Computed values

1. NbPt (Pmma): r2SCAN unit cell volume (Z = 2) 64.88 Å³
2. half-Heusler ErPdBi: PBE unit cell volume (Z = 4) 299.5 Å³, volume per atom 24.96 Å³
3. Tl2CuFeF6 (I4/mmm): r2SCAN+U unit cell volume (20 atoms) 298.2 Å³
4. LaMgCu5 (Pnma): r2SCAN unit cell volume (Z = 4) 448.3 Å³
5. HfNF (I4/mmm): r2SCAN unit cell volume (Z = 8) 364.6 Å³
6. YZr3N4 (Pm-3m): r2SCAN unit cell volume 100.7 Å³, number of atoms in the cell 8, volume per atom 12.59 Å³
7. orthorhombic WTe2: r2SCAN+D3(BJ) unit cell volume 312.8 Å³, number of formula units Z 4, volume per atom 26.07 Å³
8. NiAs-type MnAs: LDA unit cell volume (4 atoms) 54.60 Å³
9. BiSbSe4 (C2/m): r2SCAN+D3(BJ) (remark: doubtful: it relaxed to a cell whose proportions differ from the given one's by over 8%) unit cell volume 326.2 Å³, number of formula units Z 2
10. CeBr2F (R3m): r2SCAN+rVV10 unit cell volume (hexagonal axes) 314.3 Å³, number of formula units Z 3
11. V5Pt (Cmmm): r2SCAN+SOC unit cell volume 160.7 Å³, number of atoms in the cell 12, volume per atom 13.39 Å³
12. cubic PbTiO3: revTPSS unit cell volume (Z = 1) 61.62 Å³